Simulation summary

Task: estimate the r2SCAN+rVV10 result for cubic CdSe (110) covered by 1T'-MoTe2 (001), lattice match 2 (remark: this method failed a lab check: work of separation).
Answer: interfacial work of separation 0.279 J/m2

Q: What does r²SCAN give for ScHf4N5 (scandium hafnium nitride) (R-3m, no. 166) (remark: metallic, and in good metals electrons carry most of the heat)?
A: The B/G is 1.59, the longitudinal wave velocity is 6.41 km s⁻¹, the transverse acoustic velocity is 3.75 km s⁻¹, the average elastic wave velocity vm is 4.16 km s⁻¹, the Debye temperature θD is 548 K and the minimum lattice thermal conductivity is 1.5 W m-1 K-1.

Task: estimate the HSE06 + spin-orbit coupling result for n-type carriers in C4 Ca1 O4 (I4_1/amd, no. 141).
Answer: thermoelectric power (TEP) at 300 K with doping of 1e+18 per cubic centimetre -662 μV/K, thermoelectric power (TEP) at 300 K with doping of 1e+19 per cubic centimetre -464 μV/K, thermoelectric power (TEP) at 300 K with doping of 1e+20 per cubic centimetre -269 μV/K and thermoelectric power (TEP) at 300 K with doping of 1e+21 per cubic centimetre -104 μV/K

Task: estimate the r²SCAN result for A15 Nb3Pt(100) surface (top layer half a layer of Nb, then Nb2Pt).
Answer: average surface stress (fxx + fyy)/2 (positive in tension) 2.9 N/m